Sr2GeO4 (space group Pna2_1, no. 33), Cl replacing O (Cl_O), Wyckoff site 4a, x = 0.14, y = 0.33, z = 0.61 | r2SCAN with HSE06 band edges | E_ZPL (hole capture, initial charge -1): 3.90 eV | lattice relaxation energy for hole capture by the -1 charge state: 1.38 eV | average phonon energy for hole capture in charge state -1: 53 meV | classical barrier for nonradiative hole capture in charge state -1: 1.15 eV | luminescence band maximum for radiative capture of a hole by the defect with charge -1: 2.52 eV | FWHM at 300 K of the luminescence from hole capture by a centre of charge -1: 0.73 eV
Rh4BaAs12 (space group Im-3, no. 204) | r2SCAN | As 4p orbital occupancy per atom: 3.4 | mean energy of the filled arsenic 4p states measured from the Fermi level: -4.52 eV
Ac2PH2I (space group P-3m1, no. 164) | HSE06 | calculated minimum vertical gap between the valence and conduction bands: 2.44 eV | calculated fundamental gap including spin–orbit effects: 2.19 eV | calculated SOC-corrected minimum direct gap: 2.40 eV
CdMoO6P (space group P2_1/c, no. 14) | r2SCAN+U and HSE06 | ωLO,max: 1180 cm⁻¹